First-principles data

CuZnAsO4 (space group Pnma) was studied in r2SCAN+U, where its formation energy equals -1.3 eV/atom.
FrMgFeF6 (space group Imma) was studied in r2SCAN+U, where its nearest neighbours (Fe–F) equals 1.92 Å, its nearest neighbours (Mg–F) equals 1.94 Å and its nearest neighbours (Fr–F) equals 3.12 Å.
Within r2SCAN, amorphous Ni56Ir28P16 (remark: a learned potential made the glass) is found to have a Kubo-Greenwood resistivity at 300 K of 117 μΩ cm.
YIr6Si4 (yttrium iridium silicide) (space group P-6m2) was studied in r2SCAN, where its nearest neighbours (Ir–Si) equals 2.39 Å and its nearest neighbours (Y–Si) equals 3.05 Å.
Within r2SCAN + spin-orbit coupling, electrons in BaAsS3 (space group P2_1/c) is found to have a Seebeck coefficient at 900 K (doping 1e+18 per cm³) of -766 μV/K, a Seebeck coefficient at 900 K (doping 1e+19 per cm³) of -567 μV/K, a Seebeck coefficient at 900 K (doping 1e+20 per cm³) of -368 μV/K and a Seebeck coefficient at 900 K (doping 1e+21 per cm³) of -164 μV/K.
WNi4 on GaN(0001) was studied in r2SCAN, where its interface energy equals 2.37 J/m².
SrY2H8 (strontium yttrium hydride) (space group Immm) was studied in r2SCAN, where its electrons per atom (filled shells, Y 4d) equals 2.0, its band centre from the valence band top (filled shells, Y 4d) equals -3.49 eV, its electrons per atom (filled shells, H 1s) equals 1.3 and its band centre from the valence band top (filled shells, H 1s) equals -3.62 eV.
Within r2SCAN+rVV10, the LaSb5O12(10-14)/Lu2Ti2O7(110) interface is found to have a work of separation of 1.31 J/m², a shortest distance across of 1.89 Å and an interface dipole of 0.30 eV.